We ran r²SCAN on Bi2PdO4 (P4/ncc) and found that its total spin moment is 0.00 μB per formula unit. We ran r²SCAN+rVV10 on NaSn(SO4)F (P-1) and found that its total spin moment is 0.00 μB per formula unit. When Ti6NiAl2 (P-62m) is calculated with r²SCAN, the total spin moment is 0.00 μB per formula unit. We ran PBE on ScO (Fm-3m) and found that its total spin moment is 0.00 μB per formula unit. When triiron tetraselenide (C2/m) is calculated with r²SCAN (remark: the magnetic order is undecided), the total spin moment is 0.00 μB per formula unit. When Fe3As (P63/mmc) is calculated with HSE06, the total spin moment is 8.88 μB per formula unit. We ran PBEsol on LiSc(CN2)2 (P2/m) and found that its total spin moment is 0.00 μB per formula unit. When BiZn2AlTe2 (P3m1) is calculated with r²SCAN+rVV10, the total spin moment is 0.00 μB per formula unit. When UAu2 (P6/mmm) is calculated with PBEsol+SOC (remark: not the ground state), the total spin moment is 1.98 μB per formula unit. We ran rev-vdW-DF2 on NiFe (P-6m2) and found that its total spin moment is 3.06 μB per formula unit. When Fe2CoGa (F-43m) is calculated with PBEsol, the total spin moment is 4.98 μB per formula unit. When Ca3(CO2)(SO4)3 (C222) is calculated with r²SCAN, the total spin moment is 0.00 μB per formula unit.